Compound  Symmetry  System  Theory  Average electron effective mass [m_e]
C2Br6Zn  P21/c  at 2 GPa  rVV10  0.86
AlPSe2S2  P222  -  r²SCAN+rVV10  1.50
hexagonal ordered Cs0.5Rb0.5GdO2  P-6m2  -  r²SCAN  0.67
RbK3Cr2O8  P-3m1  -  r²SCAN  6.90